Compound; Space group; Functional; Remark; Result; measured
a-Se₀.₈Si₀.₁₅Ge₀.₀₅; -; r2SCAN+rVV10; a learned potential made the glass; "density 3.786 g/cm³; Young's modulus 11.668 GPa; mean coordination 2.400; mean bond length 2.328 Å; formation energy -0.191 eV/atom"; -
Ti₃Te₇; P-3; r2SCAN+rVV10; -; "density 6.16 g/cm³; energy above competing phases 75 meV/atom; cohesive energy 3.90 eV/atom; states at Fermi level 0.56 per eV per atom"; -
calcium metaniobate; P-31m; DFT (r2SCAN); -; "density 4.48 g/cm³; cohesive energy 6.62 eV/atom"; CaNb2O6 (Pbcn): density = 4.72 g/cm³
amorphous Hf65Ti19La16 oxide; -; r2SCAN+rVV10; a learned potential made the glass; density 7.88 g/cm³; -
a-O-Ge (33.3 at.% Ge, balance O); -; r2SCAN+rVV10; a learned potential made the glass; density 3.62 g/cm³; -
La2PbTe; P4/mmm; r2SCAN+rVV10; -; "density 7.28 g/cm³; energy above competing phases -8 meV/atom; cohesive energy 4.89 eV/atom; states at Fermi level 0.28 per eV per atom"; -
indium antimonate; P2/c; DFT (r2SCAN); -; "density 6.87 g/cm³; energy above competing phases 9 meV/atom; cohesive energy 4.40 eV/atom"; InSbO4 (tetragonal, P42/mnm): density = 6.89 g/cm³ (calculated from lattice parameters)
NbW; Cmme; DFT (r2SCAN); -; "density 13.65 g/cm³; mean distance to the nearest neighbour 2.749 Å; lattice constant a 3.218 Å; lattice constant b 4.561 Å; lattice constant c 9.178 Å; mean distance from the Nb site to its 14 nearest neighbours 3.009 Å"; -
strontium magnesium diphosphate; P2₁/c; DFT (r2SCAN); -; "density 3.39 g/cm³; energy above competing phases 0 meV/atom; cohesive energy 5.65 eV/atom"; -
a-Se₀.₆₇As₀.₁₉Te₀.₁₄; -; r2SCAN+rVV10; a learned potential made the glass; "density 4.536 g/cm³; Young's modulus 13.546 GPa; mean coordination 2.253; mean bond length 2.463 Å; formation energy 0.041 eV/atom"; -
PaV₃O₆; R3; DFT (r2SCAN); -; "density 6.91 g/cm³; energy above competing phases 43 meV/atom; cohesive energy 6.65 eV/atom"; -
Hf2Si; I4/mcm; DFT (r2SCAN); -; "density 11.50 g/cm³; energy above competing phases -75 meV/atom; cohesive energy 6.59 eV/atom; states at Fermi level 0.38 per eV per atom"; density = 11.7 g/cm³ (C16, X-ray density)